Task: estimate the r2SCAN result for a SrGa$_2$As$_2$(101) slab [P2/m] (Sr-terminated, with Ga beneath).
Answer: displacement of surface strontium atoms away from the middle of the slab -0.16 Å

Task: estimate the PET-MAD-S 1.6+D3(BJ) (machine-learned potential) result for In$_4$Ga$_2$Te$_3$Se$_3$ [P3m1] (+1.2% biaxial strain in the (0001) plane).
Answer: E(ε) − E(0) 2.121 meV per atom and average in-plane stress (σ$_{xx}$ + σ$_{yy}$)/2 (tensile > 0) 0.918 GPa

Task: estimate the r2SCAN result for Sc2AgGa3 [Fmmm].
Answer: electron occupation of the 4p subshell per gallium atom 2.5 and centre of gravity of the occupied Ga 4p states with respect to the Fermi energy -3.13 eV

Task: estimate the r2SCAN result for Y$_3$RuAl$_3$ [C2/m].
Answer: real part of the dielectric constant at a wavelength of 633 nm -1.5 and optical dielectric constant (imaginary part, 633 nm) 15

Task: estimate the r2SCAN result for Ru$_4$InSn$_6$ [I$\bar{4}$2m].
Answer: magnitude of C$_Q$(In) 216 MHz and highest In NQR frequency 36.0 MHz

Task: estimate the HISS+SOC result for In$_5$PAs$_4$ [Imm2].
Answer: calculated lowest direct bandgap 0.878 eV and orientationally averaged effective hole mass (harmonic average) 0.111 m₀

Task: estimate the r2SCAN result for Sr$_2$Pa(SH)S$_4$ [Cmc2$_1$].
Answer: electron band mass 11.00 m₀

Q: What does HSE06 give for a CsRbBi$_2$S$_4$(100) slab [C2] (7.8 Å film) (remark: doubtful: it includes the strain energy of another functional's geometry)?
A: The γ$_{surf}$ is 0.16 J/m^2.

Task: estimate the r2SCAN result for Y$_2$ZrN [Immm].
Answer: density ρ 5.26 g/cm³, energy relative to competing phases 90 meV per atom, cohesive energy 5.60 eV per atom and density of states at the Fermi energy 0.82 per eV per atom

Task: estimate the r2SCAN result for CaMgAu [P4/nmm].
Answer: visible light transmittance of a 10 nm film 33 %, spectral extent of optical hyperbolicity 0.00 eV and interband ε$_2$ averaged over 800–2500 nm 26

Task: estimate the N12 result for Ag$_2$Ga$_2$SSe$_3$ [C2] (+1.6% biaxial strain in the (001) plane) (remark: without LO-TO splitting).
Answer: ω$_{max}$(Γ) 322 cm-1

Q: What does PBEsol+DMFT give for a PdNi$_5$(10$\bar{1}$0) slab [P$\bar{3}$m1] (6.6 Å film)?
A: The largest screened d-shell local moment in the paramagnetic phase is 0.891 μ_B and the maximum instantaneous local moment of a d shell is 1.051 μ_B.

Q: What does r2SCAN give for Ba$_3$MgIn$_2$ [P4/mmm]?
A: The spectral extent of optical hyperbolicity is 0.00 eV and the interband ε$_2$ averaged over 800–2500 nm is 31.

Task: estimate the r2SCAN result for La$_5$AlSi$_2$O$_{13}$ [Pm].
Answer: electron occupation of the 5d subshell per lanthanum atom 1.1, normalized first moment of the occupied La 5d projected density of states about the VBM -2.48 eV, electron occupation of the 4f subshell per lanthanum atom 0.2, normalized first moment of the occupied La 4f projected density of states about the VBM -1.57 eV, electron occupation of the 3p subshell per aluminum atom 0.6 and normalized first moment of the occupied Al 3p projected density of states about the VBM -2.62 eV

Task: estimate the HISS+SOC result for the (100) surface of CaAg3In [I4mm] (8.2 Å film) (remark: doubtful: it includes the strain energy of another functional's geometry).
Answer: γ$_{surf}$ 0.74 J/m^2

Q: What does r2SCAN give for CrSiAsO [Pmc2$_1$]?
A: The density ρ is 4.45 g/cm³.

Task: estimate the r2SCAN+U result for Ti$_3$Sn$_2$V(PO$_4$)$_6$ [R3].
Answer: energy above hull (E$_{hull}$) 6 meV per atom, density ρ 3.48 g/cm³ and formation energy per atom including spin-orbit coupling -2.618 eV per atom

Task: estimate the r2SCAN+U result for Li$_2$CuCo$_2$O$_6$ [C2/m] (remark: One compound that might be among its lowest competing phases, Cu5Co19O32 (structure by analogy, space group R3m, with 56 atoms in its primitive cell), went uncalculated, so the energy above the hull may be too low).
Answer: energy above hull (E$_{hull}$) 58 meV per atom

Task: estimate the HSE06 result for a defect pair of a W-for-Hf substitution and a Si-for-Hf substitution in HfZrO$_4$ (hafnium zirconate) [Pc] (an ordered alloy) (remark: some electrons of Si_Hf–W_Hf(-3) may be the host's own; some electrons of Si_Hf(-2) may be the host's own).
Answer: E$_{bind}$ for ($\mathrm{Si_{Hf}}$-$\mathrm{W_{Hf}}$)$^{3-}$ formed from $\mathrm{Si_{Hf}}^{2-}$ + $\mathrm{W_{Hf}}^{-}$ (energy released on pairing) 0.20 eV

Q: What does r2SCAN+rVV10 give for the (111) surface of CaTbAlTe4 [Pnma]?
A: The γ$_{surf}$ is 0.59 J/m^2.

Task: estimate the r2SCAN result for La$_6$YAg$_5$ [Cmmm].
Answer: C$_{abs}$/V of a small sphere in water (400–700 nm) 27 μm²/μm³ and C$_{abs}$/V of a small sphere in water (700–1350 nm) 5.2 μm²/μm³

Task: estimate the r2SCAN+rVV10 result for In$_5$SnSb$_3$Te [P1].
Answer: density ρ 5.60 g/cm³, energy relative to competing phases 10 meV per atom and cohesive energy 2.96 eV per atom

Task: estimate the r2SCAN result for Y(CN2)F [Cmcm].
Answer: specific heat at constant volume at 298 K 0.590 J/(g K)

Task: estimate the r2SCAN result for Sc$_5$SbSe$_4$ [Immm].
Answer: net magnetization 0.00 μ_B/atom